{"formula": "Al3 Hf3 Ti1", "sg": "P6mm, hexagonal", "xc": "r²SCAN", "cell volume V (7 atoms) [Å³]": 128.0}
{"formula": "Ba3SnCl2", "sg": "Immm", "xc": "r²SCAN", "unit cell volume [Å³]": 462.9, "number of atoms in the cell": 12}
{"formula": "KMgBO3", "sg": "C2/c", "xc": "SevenNet-0 (machine-learned potential)", "conventional cell volume (Z = 4) [Å³]": 290.0, "volume per atom [Å³]": 12.08}
{"formula": "Cu1 F6 N2 P1", "sg": "P2_13, cubic", "xc": "r2SCAN+rVV10", "unit cell volume (Z = 4) [Å³]": 620.8, "volume per atom [Å³]": 15.52}
{"formula": "Cu1 Ga1 Ir1 Zn1", "sg": "I-4m2, tetragonal", "xc": "PET-MAD-S 1.6 (machine-learned potential)", "conventional cell volume (8 atoms) [Å³]": 106.1}
{"formula": "Be1 S4 Zn3", "sg": "P-43m, cubic", "xc": "PET-OMat-S+D3(BJ) (machine-learned potential)", "unit cell volume (8 atoms) [Å³]": 143.6, "volume per atom [Å³]": 17.95}
{"formula": "B1 O3 Sb1", "sg": "R3, rhombohedral", "xc": "PBE", "cell volume (hexagonal axes, 45 atoms) [Å³]": 1542, "volume per atom [Å³]": 34.26}
{"formula": "H1 Se2 Ta1", "sg": "Cm, monoclinic", "xc": "PET-MAD-S 1.6+D3(BJ) (machine-learned potential)", "cell volume V [Å³]": 134.5, "number of atoms in the cell": 8, "volume per atom [Å³]": 16.82}
{"formula": "Sc4Ga2CN", "sg": "P-3m1", "xc": "PET-MAD-S 1.6 (machine-learned potential)", "unit-cell volume (8 atoms) [Å³]": 130.8, "volume per atom [Å³]": 16.35}
{"formula": "S2 Sb3", "sg": "I4/mmm, tetragonal", "xc": "r2SCAN+rVV10", "unit cell volume [Å³]": 245.4, "number of atoms in the cell": 10}
{"formula": "Cl1 Ge1 H3", "sg": "Cmc2_1, orthorhombic", "xc": "rev-vdW-DF2", "unit-cell volume [Å³]": 323.0, "number of atoms in the cell": 20}
{"formula": "Y6BiAs4", "sg": "Cmcm", "xc": "r2SCAN+rVV10", "cell volume [Å³]": 1162, "number of formula units Z": 4, "volume per atom [Å³]": 26.42}
{"formula": "As3 Ta4 Te1", "sg": "P-6m2, hexagonal", "xc": "r²SCAN", "volume of the conventional unit cell (8 atoms) [Å³]": 146.6}
{"formula": "chalcopyrite AgGaSe2", "sg": "I-42d", "xc": "PET-MAD-S 1.6 (machine-learned potential)", "unit cell volume [Å³]": 398.0, "number of formula units Z": 4}
{"formula": "Au6In", "sg": "P4/mmm", "xc": "PBEsol", "conventional cell volume (7 atoms) [Å³]": 131.9, "volume per atom [Å³]": 18.84}
{"formula": "Ni1 P1 Y2", "sg": "Amm2, orthorhombic", "xc": "mBEEF", "unit cell volume [Å³]": 162.8, "number of formula units Z": 2}
{"formula": "IrSb3", "sg": "Im-3", "xc": "AM05", "volume of the conventional unit cell [Å³]": 796.2, "number of formula units Z": 8}
{"formula": "Ag1 Pd2 Sr2", "sg": "P4/mbm, tetragonal", "xc": "SevenNet-l3i5 (machine-learned potential)", "conventional cell volume [Å³]": 256.8, "number of atoms in the cell": 10, "volume per atom [Å³]": 25.68}
{"formula": "Ge1 Pt4 Si1", "sg": "P4mm, tetragonal", "xc": "LDA", "cell volume [Å³]": 90.45, "number of formula units Z": 1, "volume per atom [Å³]": 15.07}
{"formula": "Ge1 Mg1 O2", "sg": "R-3m, rhombohedral", "xc": "r²SCAN", "cell volume V (hexagonal axes, 12 atoms) [Å³]": 135.4, "volume per atom [Å³]": 11.28}
{"formula": "ErPt2 Laves phase", "xc": "revPBE", "volume of the unit cell (24 atoms) [Å³]": 455.8}
{"formula": "K1 O7 P2 Y1", "sg": "Cmcm, orthorhombic", "xc": "r²SCAN", "unit cell volume [Å³]": 645.9, "number of atoms in the cell": 44}
{"formula": "Al1 B12 C6 N10", "sg": "Amm2, orthorhombic", "xc": "r²SCAN", "volume of the conventional unit cell (Z = 4) [Å³]": 1158, "volume per atom [Å³]": 9.980}
{"formula": "I5 K2 Li3", "sg": "C2/m, monoclinic", "xc": "PBEsol", "cell volume V [Å³]": 666.8, "number of formula units Z": 2}